Rb2MnI6 in Fm-3m
functional: r2SCAN+U+rVV10
magnitude of the spin contribution to the manganese magnetic moment in the presence of SOC: 4.16 μB
total spin magnetic moment with spin-orbit coupling: 3.44 μB per formula unit

CaCu2SiO4 in I-42m
functional: DFT-r2SCAN
lowest optical phonon frequency at Γ (imaginary shown as negative): -52.84 cm-1

RuB (ruthenium monoboride) in P-6m2
functional: DFT-r2SCAN
magnetization M: 0.00 μB per atom

NbV2Ga (101) surface in P4_2/mmc
functional: DFT-r2SCAN
WF: 4.28 eV

La4Ga3Al in Pmm2
functional: DFT-r2SCAN
log-log slope of magnetic moment versus volume: 0.40
incompressibility K: 47.2 GPa

ZnBe3Se4 in P-43m, vacancy on the Se sublattice
functional: r2SCAN with HSE06 band edges
remark: further charges may be stable
ZPL energy for electron capture by the +2 charge state: 1.97 eV
Franck–Condon shift for electron capture at charge +2: 0.74 eV
mean phonon energy of the q → q − 1 electron-capture transition with q = +2: 21 meV
HR factor S, lower limit (e⁻ capture, charge state +2): 34.6
classical activation energy for non-radiative electron capture by a centre of charge +2: 0.51 eV
peak photon energy emitted if electron capture by the +2 charge state is radiative: 1.23 eV

Ag2SnGeSe4 in Pmn21
functional: r2SCAN+rVV10
Ge NQCC (absolute value): 12.6 MHz
highest zero-field quadrupole resonance frequency of the Ge nuclei: 1.98 MHz

La2AgP2O in C2/m
functional: HSE06 with spin–orbit coupling
undoped electrical conductivity over relaxation time along the best-conducting direction at 300 K: 6.2e-05 ×10¹⁸ per Ω m s
undoped electrical conductivity over relaxation time along the best-conducting direction at 600 K: 0.041 ×10¹⁸ per Ω m s
undoped electrical conductivity over relaxation time along the best-conducting direction at 900 K: 0.46 ×10¹⁸ per Ω m s
undoped σ/τ along the second-best conducting axis at 300 K: 6e-05 ×10¹⁸ per Ω m s
undoped σ/τ along the second-best conducting axis at 600 K: 0.035 ×10¹⁸ per Ω m s
undoped σ/τ along the second-best conducting axis at 900 K: 0.34 ×10¹⁸ per Ω m s

HfRhCuSn in F-43m, (100) surface, ending in half a plane of RhCu over HfSn
functional: DFT-r2SCAN
shift of the outer Cu atoms toward the vacuum, relative to the slab midplane: -0.27 Å
shift of the outer Rh atoms toward the vacuum, relative to the slab midplane: -0.36 Å

LaPt2In5 in Immm
functional: DFT-r2SCAN
DOS at E_F with SOC: 0.33 per eV per atom

Co3N in P6322
functional: DFT-r2SCAN
magnetization M: 0.00 μB per atom

FrLi2At3 in Cmcm
functional: r2SCAN+rVV10
6p orbital population per At atom (occupied states): 5.7
centre of gravity of the occupied At 6p states with respect to the top of the valence band: -1.12 eV

In4As3P in Pmm2
functional: r2SCAN+rVV10 and r2SCAN
band center of the strongest IR absorption: 217 cm-1
absolute infrared intensity of the most intense band: 357 km/mol
total infrared absorption intensity: 2185 km/mol
highest infrared-active longitudinal optical mode frequency: 323 cm-1

Ti8Pb in I4/mmm
functional: DFT-PBEsol
remark: doubtful: the average over energy may be far from the value at the Fermi level itself, and can even change the other way
average DOS within approximately ±0.2 eV of the Fermi level: 1.278 states/eV per atom

Pt(111) on Al2O3(0001) (corundum structure)
functional: r2SCAN+rVV10
remark: this method failed a lab check: a work of adhesion's change between two substrates
work of separation W_sep: 1.13 J/m2
W_ad (capped at 2γ_metal): 1.13 J/m2
contact angle: 117 °
experiment: Pt on Al2O3: work of adhesion = 1.817 J/m² (solid metal, grain boundary groove)

FeB-type manganese monoboride in Pnma
functional: DFT-r2SCAN
crystal density: 6.56 g/cm^3
ΔE vs. competing phases: -81 meV per atom
cohesion energy: 5.18 eV/atom
N(E_F): 0.19 per eV per atom
experiment: density = 6.37 g/cm³ (FeB type, X-ray density, X-ray diffraction)